First-principles data

Ni2RhS4 (P-1); DFT (r2SCAN); minimum Ni–S interatomic distance: 2.21 angstrom; minimum Rh–S interatomic distance: 2.38 angstrom
MgPd4Pt (Cmmm); DFT (r2SCAN); unscreened Drude ħω_p: 4.53 eV; smallest principal Drude plasma energy ħω_p: 4.22 eV; plasmonic FOM (−Re ε/Im ε) at 633 nm: 0.66; percentage of solar radiation absorbed by an opaque slab: 29 %; daylight transmittance of a 10 nm film: 22 %; spectral extent of optical hyperbolicity: 0.00 eV
SrCaMgGa7 (P-4m2); PET-OMat-S (machine-learned potential); atomic volume: 21.7 A^3/atom
CsSrCrO4 (P21/m); r2SCAN+U; unsigned quadrupole coupling constant (QCC) of Sr: 28.6 MHz; highest-frequency Sr NQR line: 4.65 MHz; chromium electric field gradient (Vzz): 7.82 ×10²¹ V/m²; asymmetry parameter of the electric field gradient at Cr: 0.10; unsigned quadrupole coupling constant (QCC) of Cr: 28.4 MHz; highest-frequency Cr NQR line: 14.2 MHz
Li (Immm), Ti substituting for Li, 1 in 48; hybrid DFT (HSE06); average DOS within approximately ±0.4 eV of the Fermi level: 0.394 states/eV per atom; spin polarisation near the Fermi level: 2.47 %; M_tot per cell: 3.031 μB; largest local magnetic moment (spin contribution): 2.191 μB
Bi2SnSe4 (R-3m, No. 166), n-type conduction; r2SCAN + SOC (remark: The undoped crystal's own electrons and holes change the coefficient by 10 μV/K or more up to 10¹⁸ per cm³ at 300 K, up to 10¹⁹ at 600 K and up to 10²⁰ at 900 K, and the second set's often at heavier doping and lower temperature too. Those values, of which some even have their sign reversed, hang on the gap, and on giving electrons and holes the same relaxation time. r2SCAN usually makes a gap too narrow. HSE06 gives these bands a gap of 0.20 eV); maximum S²σ/τ at 300 K: 1.6 ×10¹⁰ W/(m K² s); maximum S²σ/τ at 600 K: 5.8 ×10¹⁰ W/(m K² s); maximum S²σ/τ at 900 K: 18 ×10¹⁰ W/(m K² s)
ScNiCuAl (F-43m, No. 216); DFT (PBEsol); wavenumber of the lowest-lying optical phonon at the Brillouin zone centre (negative if imaginary): 109.9 cm^-1
ScZr2SnC (P4/mmm, No. 123); DFT (r2SCAN); ⟨V_Bader⟩(Sc): 11.4 Å^3; ⟨V_Bader⟩(Zr): 16.1 Å^3; ⟨V_Bader⟩(Sn): 34.7 Å^3; ⟨V_Bader⟩(C): 15.5 Å^3